First-principles data

When YCoIr (Imma) is calculated with r2SCAN, the resistivity times mean free path along worst axis is 16.4 ×10⁻¹⁶ Ω m² and the spin polarisation of current is 23 %.
We ran r2SCAN on PtHf₁₂Sn₃O₃₂ (C2, #5) and found that its density is 9.16 g/cm³, its energy above competing phases is 44 meV/atom and its cohesive energy is 7.00 eV/atom.
We ran r2SCAN+rVV10 on F-43m ScPdSb(110) on Fm-3m Xe(110) and found that its work of separation is 0.268 J/m², its shortest distance across is 3.31 Å and its interface dipole is 1.09 eV.
When SrAl₂Ge₂O₈ (C2/c, #15) is calculated with r2SCAN, the nearest neighbours (Ge–O) is 1.72 Å, the nearest neighbours (Al–O) is 1.73 Å and the nearest neighbours (Sr–O) is 2.44 Å.
When the F-terminated diamond(111)/YPb₃ interface is calculated with r2SCAN with HSE06 band edges (remark: this method failed its lab check), the electron barrier is 0.30 eV and the hole barrier is 5.00 eV.
We ran r2SCAN on Sc5Mg4Ti (P4/mmm) and found that its bulk modulus is 54 GPa.
When Ta₆Al₇ (R-3m, #166) is calculated with r2SCAN (remark: metallic, and in good metals electrons carry most of the heat), the bulk over shear modulus is 1.66, the longitudinal sound speed is 5.51 km/s, the transverse sound speed is 3.19 km/s, the mean sound speed is 3.54 km/s, the Debye temperature is 417 K and the minimum lattice thermal conductivity is 1.0 W/(m K).
When Ca₂IrPt₃Sn₄ (P-4m2, #115) is calculated with r2SCAN, the electrons per atom (filled shells, Sn 5p) is 2.9 and the band centre from the Fermi level (filled shells, Sn 5p) is -3.67 eV.